| formula | symmetry | theory | powder SHG coefficient [pm/V] | largest second-harmonic generation d coefficient for all-parallel polarisations [pm/V] | Miller coefficient [pm/V] |
|---|---|---|---|---|---|
| Mg5Te4S | I-4m2 | r²SCAN | 6.30 | 8.61 | 0.112 |